First-principles data

1. AuRh2Y2 (P4/mbm): MACE-MPA-0 (machine-learned potential) formation energy -0.78 eV per atom
2. PtSrTeO6 (P312): r²SCAN formation energy -1.57 eV per atom
3. MoHfGe (Pnma): vdW-DF-cx formation energy -0.59 eV per atom
4. calcium magnesium silicide (Pnma): OFR2 formation energy -0.47 eV per atom
5. rhodium(III) oxide (R-3c): r2SCAN+rVV10 formation energy -0.93 eV per atom [experimental value: Rh2O3 (phase not stated): formation enthalpy -91.5 kcal/mol (298 K)]
6. GaCsC9Te2 (Fmmm): r2SCAN+rVV10 formation energy -0.23 eV per atom
7. C22H32Se4 (P-1): r2SCAN+D3(BJ) formation energy -0.08 eV per atom
8. Zr2TiSi2 (P4/mbm): PBEsol formation energy -0.92 eV per atom